Simulation summary

* Sn3GeO8 in Immm, orthorhombic: DFT-r2SCAN unit cell volume 274.6 Å³, number of formula units Z 2
* Hg3Mg2Te5 in Imm2, orthorhombic: DFT-PBEsol unit cell volume 680.3 Å³, number of formula units Z 2